| Compound | Space group | Theory | R at λ = 450 nm [%] | R at λ = 550 nm [%] | R at λ = 633 nm [%] | R at λ = 650 nm [%] |
|---|---|---|---|---|---|---|
| YbMnO4 | I41/amd | r2SCAN+U | 19 | 20 | 17 | 17 |